DFT (r2SCAN) gives AmSbO4 (No. 14) a Sb–O nearest-neighbor distance of 1.96 Å and an Am–O nearest-neighbor distance of 2.32 Å.
DFT (r2SCAN) predicts that Mg2Au3 intermetallic (No. 139) has an absorptive part of the interband relative permittivity at 0.5 eV of 62, an absorptive part of the interband relative permittivity at 0.75 eV of 53, an absorptive part of the interband relative permittivity at 1 eV of 40, an absorptive part of the interband relative permittivity at 1.25 eV of 30, an absorptive part of the interband relative permittivity at 1.5 eV of 22 and an absorptive part of the interband relative permittivity at 2 eV of 11.
DFT (r2SCAN) gives Hf2NbSn intermetallic (No. 123) an absorptive part of the interband relative permittivity at 3 eV of 18 and an absorptive part of the interband relative permittivity at 5 eV of 10.
DFT (r2SCAN) predicts that SrVN2 (strontium vanadium nitride) (No. 14) has a valence-band separation E_v1 − E_v2 of 0.00 eV.
r2SCAN+rVV10 with HSE06 band edges gives the point defect V_Se in GaInAg2Te2Se2 (No. 5) a (+2/0) CTL above the VBM of 0.27 eV, a (+2/0) CTL below the CBM of 0.88 eV, a (0/−1) CTL above the VBM of 1.01 eV and a (0/−1) CTL below the CBM of 0.14 eV.
DFT (r2SCAN) predicts that V2WRu intermetallic (No. 123) has a ρλ along the worst axis of 14.7 ×10⁻¹⁶ Ω m².
r2SCAN+rVV10 predicts that Sn13Te10S3 (No. 146) has a density of 6.11 g/cm^3, an energy above the convex hull of competing phases of 40 meV per atom and a cohesive energy (E_coh) of 3.35 eV per atom.
PET-OMat-S (machine-learned potential) gives NiBi2 intermetallic (No. 12) (+2.4% [001] uniaxial strain, lateral dimensions fixed) a lowest zone-center optical phonon frequency (negative if imaginary) of 53.18 cm-1.
DFT (r2SCAN) gives SrK2P4O12 (No. 82) (temperature: 600 K) an a-axis lattice thermal conductivity of a single 100 nm grain of 0.72 W/m-K, a κ_L along b in a single 100 nm grain of 0.72 W/m-K and a lattice contribution to the thermal conductivity along c within one grain of size 100 nm of 0.56 W/m-K.
DFT (r2SCAN) predicts that Li4Ba2SrP4 (lithium barium strontium phosphide) (No. 71) has an average atomic basin volume of lithium from Bader analysis of 3.9 Å³, an average atomic basin volume of barium from Bader analysis of 26.1 Å³, an average atomic basin volume of strontium from Bader analysis of 20.1 Å³ and an average atomic basin volume of phosphorus from Bader analysis of 37.3 Å³.
DFT (r2SCAN) predicts that La3Pd5Si (lanthanum palladium silicide) (No. 74) has a real permittivity ε′ at 633 nm of 1.0 and an imaginary part of the relative permittivity at 633 nm of 18.
DD-r2SCANH with spin-orbit coupling gives AgIn5Te8 (P-42m) a minimum direct energy gap less the fundamental gap with the dielectric-dependent hybrid DD-r²SCANH of 0.00 eV.
r2SCAN+rVV10 gives Pd(111) on Mo2C(101) (ζ-Fe2N structure) an interface separation energy of 3.88 J/m2, an effective work of adhesion min(W_sep, 2γ_metal) of 3.78 J/m2, a contact angle (CA) of 0 deg and an interfacial separation of 1.91 Å.
r2SCAN with the coupling to phonons predicts that LiMg2Nb3B12 (P6/mmm) (spin-orbit: if heavy) has a Sommerfeld coefficient γ (r2SCAN, SOC-corrected where applicable) of 11.05 mJ/(mol K²).
r2SCAN with HSE06 band edges gives La4Bi2O9 (P1) an n-type Fermi-level limit below the conduction band edge of 1.78 eV.
DFT (r2SCAN) gives Mg2Co3Si (magnesium cobalt silicide) (No. 166) (remark: metallic, and in good metals electrons carry most of the heat) a bulk-to-shear modulus ratio of 1.68, a speed of sound (longitudinal) of 6.61 km/s, a transverse elastic wave velocity v_t of 3.81 km/s, an average acoustic velocity of 4.23 km/s, a Debye temperature of 533 K and a minimum lattice thermal conductivity of 1.4 W/m-K.
DFT (r2SCAN) gives Tb2Rh3Ge5 (terbium rhodium germanide) (No. 72) (remark: 4f levels left out) a calculated electronic band gap of 0.00 eV.
r2SCAN+U shifted to the HSE06 gap predicts that K2InUBr6 (potassium indium uranium bromide) (No. 12) has a n_∞ of 1.81, an optical permittivity ε_opt of 3.29, a refractive index at 589 nm of 1.89, a Δn(λ → ∞) of 0.015, a birefringence value (Δn) at λ = 589 nm of 0.014 and a ν_d of 12.
r2SCAN + SOC predicts that n-type carriers in Rb3TiF7 (rubidium titanium fluoride) (No. 127) (remark: The electrons are so heavy that they may hop rather than move in bands, which the calculation assumes) has a thermoelectric power (TEP) at 900 K with doping of 1e+18 per cubic centimetre of -892 μV/K, a thermoelectric power (TEP) at 900 K with doping of 1e+19 per cubic centimetre of -693 μV/K, a thermoelectric power (TEP) at 900 K with doping of 1e+20 per cubic centimetre of -495 μV/K and a thermoelectric power (TEP) at 900 K with doping of 1e+21 per cubic centimetre of -294 μV/K.
DFT (r2SCAN) gives TiIrZn2 intermetallic (No. 59) a calculated band-gap energy (incl. SOC) of 0.00 eV.
DFT (r2SCAN) predicts that MoCrFe intermetallic (No. 74) has a size of the Cr NMR quadrupolar coupling C_Q of 6.29 MHz, a maximum chromium nuclear quadrupole resonance (NQR) frequency of 3.16 MHz, a V_zz(Fe) of -3.01 ×10²¹ V/m² and an asymmetry parameter η of the Fe EFG tensor of 0.56.
DFT (r2SCAN) predicts that NaPO3NH3 (No. 173) (temperature: 300 K) has a cutoff frequency for 50% of the phonon heat transport of 85 cm-1 and a cutoff frequency for 90% of the phonon heat transport of 160 cm-1.
r2SCAN with HSE06 band edges gives Mg on La's site in SrLaGaO4 (I4mm) (in the growth that favours it most) (remark: further charges may be stable) a midgap formation energy of 1.71 eV.
r2SCAN+U predicts that NaFePO4 (Pnma) (at 300 K) has a phonon thermal conductivity (κ_ph) of 1.8 W/m-K, a monoisotopic lattice thermal conductivity of 1.8 W/m-K, a lattice thermal conductivity of a polycrystal with 100 nm grains of 1.6 W/m-K, a phononic thermal diffusivity of 0.68 mm²/s, a constant-volume volumetric heat capacity ρc_v of 2.64 MJ/(m³ K) and a heat-capacity-weighted mean anharmonic linewidth relative to frequency (%) of 4.8.
r2SCAN+rVV10 predicts that RbNa4Br5 (rubidium sodium bromide) (No. 12) has a 4p-projected electron count per Rb site in the occupied bands of 6.0, a normalized first moment of the occupied Rb 4p projected density of states about the VBM of -8.76 eV, a 4p-projected electron count per Br site in the occupied bands of 5.7 and a normalized first moment of the occupied Br 4p projected density of states about the VBM of -0.78 eV.
DFT (r2SCAN) predicts that the 121Sb nuclear gamma resonance (NGR) spectrum of MnPt6Sb (manganese platinum antimonide) (No. 123) has a Sb Mössbauer shift δ (w.r.t. InSb) of 0.22 mm/s, a Sb quadrupole coupling constant of -1.01 mm/s, a V_zz(Sb) of 2.30 ×10²¹ V/m² and an asymmetry parameter η of the Sb EFG tensor of 0.00.
DFT-PBEsol predicts that Ta3Ni intermetallic (No. 223) has an electronic density of states near the Fermi level (within about 0.2 eV) of 0.987 states/eV per atom, a Hill-averaged shear modulus G_H of 102.8 GPa, an E_Hill of 266.5 GPa, an elastic stiffness c11 of 437.2 GPa, an elastic stiffness c12 of 108.8 GPa and an elastic stiffness c44 of 74.38 GPa.
r2SCAN+rVV10 predicts that a small electron polaron in CdZnSe2 (cadmium zinc selenide) (No. 115) (remark: no self-trapped carrier was found) has an energy gain upon self-trapping of 0.00 eV.
r2SCAN+rVV10 shifted to the HSE06 gap gives HgNbBr6 (mercury niobium bromide) (No. 12) an index of refraction along b at a wavelength of 589 nm of 2.33, a refractive index at 589 nm at 34° to the c axis of 2.65 and a refractive index at 589 nm for light polarized at 54° to a of 7.24.
r2SCAN+rVV10 with HSE06 band edges gives Fe(100) on top of MgO(100) (remark: this method failed a lab check: a barrier's change between two metals on one substrate) an n-type SBH of 2.21 eV and a p-type SBH of 4.48 eV. Experiment gives Fe on MgO a Schottky barrier for electrons of 3.83 eV (from measured valence offset and MgO gap 7.83 eV, XPS core-level) and a Schottky barrier for holes of 4 eV (insulating MgO film, Fermi level to MgO valence band, XPS core-level).
r2SCAN+rVV10 gives chalcopyrite AlLiTe2 a phononic thermal conductivity κ_ph parallel to the crystallographic a axis at 300 K from the BTE at the r2SCAN level of 5.64 W/m-K, a BTE-calculated b-direction phonon thermal conductivity κ_ph at 300 K in r2SCAN of 5.64 W/m-K, a κ_ph ∥ c (300 K, BTE, r2SCAN) of 7.56 W/m-K, a mean free path above which phonons carry half of the heat at 300 K (Boltzmann transport, r²SCAN) of 81.4 nm, an isotopically pure average lattice thermal conductivity at 300 K (r2SCAN, BTE) of 6.54 W/m-K and a fractional four-phonon contribution to the inverse lifetime of heat-carrying phonons at 300 K from Boltzmann transport theory at the r2SCAN level of 15.0 %.
hybrid DFT (HSE06) predicts that LiZrPdIn intermetallic (No. 215) has an electronic density of states near the Fermi level (within about 0.4 eV) of 0.214 states/eV per atom.